{"compound": "melt-quenched amorphous Hf21.4La18.3O40.4N19.9", "method": "r²SCAN+rVV10", "remark": "a learned potential made the glass; this method failed its lab check; its conductivities tend to be low", "Allen-Feldman thermal conductivity (100 K) [W/(m K)]": 0.396, "Allen-Feldman thermal conductivity (150 K) [W/(m K)]": 0.518, "Allen-Feldman thermal conductivity (200 K) [W/(m K)]": 0.605, "Allen-Feldman thermal conductivity (250 K) [W/(m K)]": 0.666, "Allen-Feldman thermal conductivity (400 K) [W/(m K)]": 0.760, "Allen-Feldman thermal conductivity (500 K) [W/(m K)]": 0.788}
{"compound": "amorphous Ge21Sn12Se67", "method": "r²SCAN+rVV10", "remark": "a learned potential made the glass; this method failed its lab check; its conductivities tend to be low", "Allen-Feldman thermal conductivity (600 K) [W/(m K)]": 0.149}
{"compound": "melt-quenched amorphous Si34.5Mg8.1O17.8N39.6", "method": "r²SCAN+rVV10", "remark": "a learned potential made the glass; this method failed its lab check; its conductivities tend to be low", "Allen-Feldman thermal conductivity (600 K) [W/(m K)]": 1.58}
{"compound": "melt-quenched amorphous GeSbTeSe (atomic ratio Ge:Sb:Te:Se = 20:15:37:28)", "method": "r²SCAN+rVV10", "remark": "a learned potential made the glass; this method failed its lab check; its conductivities tend to be low", "Allen-Feldman thermal conductivity (600 K) [W/(m K)]": 0.138}
{"compound": "melt-quenched amorphous GeAsTe (atomic ratio Ge:As:Te = 6:39:55)", "method": "r²SCAN+rVV10", "remark": "a learned potential made the glass; this method failed its lab check; its conductivities tend to be low", "Allen-Feldman thermal conductivity (600 K) [W/(m K)]": 0.131}
{"compound": "melt-quenched amorphous Na–O–Si (13.3 at.% Na, 60 at.% O and 26.7 at.% Si)", "method": "r²SCAN+rVV10", "remark": "a learned potential made the glass; this method failed its lab check; its conductivities tend to be low", "Allen-Feldman thermal conductivity (100 K) [W/(m K)]": 0.416, "Allen-Feldman thermal conductivity (150 K) [W/(m K)]": 0.560, "Allen-Feldman thermal conductivity (200 K) [W/(m K)]": 0.655, "Allen-Feldman thermal conductivity (250 K) [W/(m K)]": 0.723, "Allen-Feldman thermal conductivity (400 K) [W/(m K)]": 0.842, "Allen-Feldman thermal conductivity (500 K) [W/(m K)]": 0.886}
{"compound": "melt-quenched amorphous Ta19.8W7.7O72.5", "method": "r²SCAN+rVV10", "remark": "a learned potential made the glass; this method failed its lab check; its conductivities tend to be low", "Allen-Feldman thermal conductivity (100 K) [W/(m K)]": 0.312, "Allen-Feldman thermal conductivity (150 K) [W/(m K)]": 0.411, "Allen-Feldman thermal conductivity (200 K) [W/(m K)]": 0.481, "Allen-Feldman thermal conductivity (250 K) [W/(m K)]": 0.532, "Allen-Feldman thermal conductivity (400 K) [W/(m K)]": 0.623, "Allen-Feldman thermal conductivity (500 K) [W/(m K)]": 0.654}
{"compound": "melt-quenched amorphous Zr12.3Ti9.2Hf7.5Y5.1O65.8", "method": "r²SCAN+rVV10", "remark": "a learned potential made the glass; this method failed its lab check; its conductivities tend to be low", "Allen-Feldman thermal conductivity (600 K) [W/(m K)]": 1.11}
{"compound": "melt-quenched amorphous Si:H (76 at.% Si and 24 at.% H, 2.329 g/cc)", "method": "r²SCAN+rVV10", "remark": "a learned potential made the glass; this method failed its lab check; its conductivities tend to be low", "Allen-Feldman thermal conductivity (100 K) [W/(m K)]": 0.380, "Allen-Feldman thermal conductivity (150 K) [W/(m K)]": 0.488, "Allen-Feldman thermal conductivity (200 K) [W/(m K)]": 0.555, "Allen-Feldman thermal conductivity (250 K) [W/(m K)]": 0.597, "Allen-Feldman thermal conductivity (400 K) [W/(m K)]": 0.655, "Allen-Feldman thermal conductivity (500 K) [W/(m K)]": 0.671}
{"compound": "melt-quenched amorphous Al33Ba8.8O58.2", "method": "r²SCAN+rVV10", "remark": "a learned potential made the glass; this method failed its lab check; its conductivities tend to be low", "Allen-Feldman thermal conductivity (100 K) [W/(m K)]": 0.390, "Allen-Feldman thermal conductivity (150 K) [W/(m K)]": 0.573, "Allen-Feldman thermal conductivity (200 K) [W/(m K)]": 0.706, "Allen-Feldman thermal conductivity (250 K) [W/(m K)]": 0.802, "Allen-Feldman thermal conductivity (400 K) [W/(m K)]": 0.963, "Allen-Feldman thermal conductivity (500 K) [W/(m K)]": 1.02}
{"compound": "melt-quenched amorphous InS (atomic ratio In:S = 15:85)", "method": "r²SCAN+rVV10", "remark": "a learned potential made the glass; this method failed its lab check; its conductivities tend to be low", "Allen-Feldman thermal conductivity (600 K) [W/(m K)]": 0.181}
{"compound": "melt-quenched amorphous Si28.9Al5.9O61.9N3.3", "method": "r²SCAN+rVV10", "remark": "a learned potential made the glass; this method failed its lab check; its conductivities tend to be low", "Allen-Feldman thermal conductivity (100 K) [W/(m K)]": 0.451, "Allen-Feldman thermal conductivity (150 K) [W/(m K)]": 0.647, "Allen-Feldman thermal conductivity (200 K) [W/(m K)]": 0.786, "Allen-Feldman thermal conductivity (250 K) [W/(m K)]": 0.887, "Allen-Feldman thermal conductivity (400 K) [W/(m K)]": 1.07, "Allen-Feldman thermal conductivity (500 K) [W/(m K)]": 1.13}
{"compound": "amorphous Al53Y47 oxide", "method": "r²SCAN+rVV10", "remark": "a learned potential made the glass; this method failed its lab check; its conductivities tend to be low", "Allen-Feldman thermal conductivity (100 K) [W/(m K)]": 0.450, "Allen-Feldman thermal conductivity (150 K) [W/(m K)]": 0.647, "Allen-Feldman thermal conductivity (200 K) [W/(m K)]": 0.791, "Allen-Feldman thermal conductivity (250 K) [W/(m K)]": 0.893, "Allen-Feldman thermal conductivity (400 K) [W/(m K)]": 1.06, "Allen-Feldman thermal conductivity (500 K) [W/(m K)]": 1.11}
{"compound": "melt-quenched amorphous Al35.3Si3.9O60.8", "method": "r²SCAN+rVV10", "remark": "a learned potential made the glass; this method failed its lab check; its conductivities tend to be low", "Allen-Feldman thermal conductivity (100 K) [W/(m K)]": 0.553, "Allen-Feldman thermal conductivity (150 K) [W/(m K)]": 0.890, "Allen-Feldman thermal conductivity (200 K) [W/(m K)]": 1.15, "Allen-Feldman thermal conductivity (250 K) [W/(m K)]": 1.35, "Allen-Feldman thermal conductivity (400 K) [W/(m K)]": 1.67, "Allen-Feldman thermal conductivity (500 K) [W/(m K)]": 1.78}
{"compound": "amorphous Al39Si31Hf21Zr9 oxynitride with 44% N", "method": "r²SCAN+rVV10", "remark": "a learned potential made the glass; this method failed its lab check; its conductivities tend to be low", "Allen-Feldman thermal conductivity (600 K) [W/(m K)]": 1.11}
{"compound": "melt-quenched amorphous SiN0.587 (2.482 g/cc)", "method": "r²SCAN+rVV10", "remark": "a learned potential made the glass; this method failed its lab check; its conductivities tend to be low", "Allen-Feldman thermal conductivity (600 K) [W/(m K)]": 1.03}
{"compound": "melt-quenched amorphous Ti20.8Zr9.7Mg4.2O65.3", "method": "r²SCAN+rVV10", "remark": "a learned potential made the glass; this method failed its lab check; its conductivities tend to be low", "Allen-Feldman thermal conductivity (100 K) [W/(m K)]": 0.512, "Allen-Feldman thermal conductivity (150 K) [W/(m K)]": 0.758, "Allen-Feldman thermal conductivity (200 K) [W/(m K)]": 0.936, "Allen-Feldman thermal conductivity (250 K) [W/(m K)]": 1.06, "Allen-Feldman thermal conductivity (400 K) [W/(m K)]": 1.26, "Allen-Feldman thermal conductivity (500 K) [W/(m K)]": 1.32}
{"compound": "melt-quenched amorphous GeTe (atomic ratio Ge:Te = 33:67)", "method": "r²SCAN+rVV10", "remark": "a learned potential made the glass; this method failed its lab check; its conductivities tend to be low", "Allen-Feldman thermal conductivity (600 K) [W/(m K)]": 0.140}
{"compound": "melt-quenched amorphous SiAsSbSe (atomic ratio Si:As:Sb:Se = 18:19:5:58)", "method": "r²SCAN+rVV10", "remark": "a learned potential made the glass; this method failed its lab check; its conductivities tend to be low", "Allen-Feldman thermal conductivity (100 K) [W/(m K)]": 0.121, "Allen-Feldman thermal conductivity (150 K) [W/(m K)]": 0.129, "Allen-Feldman thermal conductivity (200 K) [W/(m K)]": 0.133, "Allen-Feldman thermal conductivity (250 K) [W/(m K)]": 0.135, "Allen-Feldman thermal conductivity (400 K) [W/(m K)]": 0.139, "Allen-Feldman thermal conductivity (500 K) [W/(m K)]": 0.139}
{"compound": "melt-quenched amorphous Si30.4Zr8.6O27.5N33.6", "method": "r²SCAN+rVV10", "remark": "a learned potential made the glass; this method failed its lab check; its conductivities tend to be low", "Allen-Feldman thermal conductivity (600 K) [W/(m K)]": 1.15}
{"compound": "amorphous LaScO3", "method": "r²SCAN+rVV10", "remark": "a learned potential made the glass; this method failed its lab check; its conductivities tend to be low", "Allen-Feldman thermal conductivity (100 K) [W/(m K)]": 0.428, "Allen-Feldman thermal conductivity (150 K) [W/(m K)]": 0.598, "Allen-Feldman thermal conductivity (200 K) [W/(m K)]": 0.714, "Allen-Feldman thermal conductivity (250 K) [W/(m K)]": 0.792, "Allen-Feldman thermal conductivity (400 K) [W/(m K)]": 0.904, "Allen-Feldman thermal conductivity (500 K) [W/(m K)]": 0.936}
{"compound": "melt-quenched amorphous Zn24.2Ga13Al7.6O55.2", "method": "r²SCAN+rVV10", "remark": "a learned potential made the glass; this method failed its lab check; its conductivities tend to be low", "Allen-Feldman thermal conductivity (600 K) [W/(m K)]": 0.856}
{"compound": "amorphous C33H27Si27N13 at 2.168 g/cm³", "method": "r²SCAN+rVV10", "remark": "a learned potential made the glass; this method failed its lab check; its conductivities tend to be low", "Allen-Feldman thermal conductivity (100 K) [W/(m K)]": 0.355, "Allen-Feldman thermal conductivity (150 K) [W/(m K)]": 0.538, "Allen-Feldman thermal conductivity (200 K) [W/(m K)]": 0.668, "Allen-Feldman thermal conductivity (250 K) [W/(m K)]": 0.759, "Allen-Feldman thermal conductivity (400 K) [W/(m K)]": 0.904, "Allen-Feldman thermal conductivity (500 K) [W/(m K)]": 0.950}
{"compound": "amorphous La64Sr36 oxide", "method": "r²SCAN+rVV10", "remark": "a learned potential made the glass; this method failed its lab check; its conductivities tend to be low", "Allen-Feldman thermal conductivity (600 K) [W/(m K)]": 0.734}
{"compound": "melt-quenched amorphous Ga14.2Ge10.2W6.8In2.7O66.1", "method": "r²SCAN+rVV10", "remark": "a learned potential made the glass; this method failed its lab check; its conductivities tend to be low", "Allen-Feldman thermal conductivity (600 K) [W/(m K)]": 0.619}
{"compound": "amorphous Si79Zr16Al5 oxynitride with 46% N", "method": "r²SCAN+rVV10", "remark": "a learned potential made the glass; this method failed its lab check; its conductivities tend to be low", "Allen-Feldman thermal conductivity (100 K) [W/(m K)]": 0.419, "Allen-Feldman thermal conductivity (150 K) [W/(m K)]": 0.629, "Allen-Feldman thermal conductivity (200 K) [W/(m K)]": 0.785, "Allen-Feldman thermal conductivity (250 K) [W/(m K)]": 0.901, "Allen-Feldman thermal conductivity (400 K) [W/(m K)]": 1.11, "Allen-Feldman thermal conductivity (500 K) [W/(m K)]": 1.18}
{"compound": "non-crystalline As₁₆S₂₆Se₄₈Te₁₀", "method": "r²SCAN+rVV10", "remark": "a learned potential made the glass; this method failed its lab check; its conductivities tend to be low", "Allen-Feldman thermal conductivity (600 K) [W/(m K)]": 0.135}
{"compound": "melt-quenched amorphous La27Al12.9Ba4.4O38.4N17.3", "method": "r²SCAN+rVV10", "remark": "a learned potential made the glass; this method failed its lab check; its conductivities tend to be low", "Allen-Feldman thermal conductivity (100 K) [W/(m K)]": 0.382, "Allen-Feldman thermal conductivity (150 K) [W/(m K)]": 0.503, "Allen-Feldman thermal conductivity (200 K) [W/(m K)]": 0.584, "Allen-Feldman thermal conductivity (250 K) [W/(m K)]": 0.638, "Allen-Feldman thermal conductivity (400 K) [W/(m K)]": 0.719, "Allen-Feldman thermal conductivity (500 K) [W/(m K)]": 0.742}
{"compound": "amorphous Zr33Ti30Hf23Al14 oxide", "method": "r²SCAN+rVV10", "remark": "a learned potential made the glass; this method failed its lab check; its conductivities tend to be low", "Allen-Feldman thermal conductivity (600 K) [W/(m K)]": 1.17}
{"compound": "melt-quenched amorphous Si19.2Al18.5O54.9N7.5", "method": "r²SCAN+rVV10", "remark": "a learned potential made the glass; this method failed its lab check; its conductivities tend to be low", "Allen-Feldman thermal conductivity (600 K) [W/(m K)]": 1.35}
{"compound": "amorphous Sb51Si13Te36", "method": "r²SCAN+rVV10", "remark": "a learned potential made the glass; this method failed its lab check; its conductivities tend to be low", "Allen-Feldman thermal conductivity (100 K) [W/(m K)]": 0.132, "Allen-Feldman thermal conductivity (150 K) [W/(m K)]": 0.137, "Allen-Feldman thermal conductivity (200 K) [W/(m K)]": 0.139, "Allen-Feldman thermal conductivity (250 K) [W/(m K)]": 0.140, "Allen-Feldman thermal conductivity (400 K) [W/(m K)]": 0.141, "Allen-Feldman thermal conductivity (500 K) [W/(m K)]": 0.141}
{"compound": "melt-quenched amorphous In29.1Sn5.8Ga3.9O61.2", "method": "r²SCAN+rVV10", "remark": "a learned potential made the glass; this method failed its lab check; its conductivities tend to be low", "Allen-Feldman thermal conductivity (600 K) [W/(m K)]": 0.915}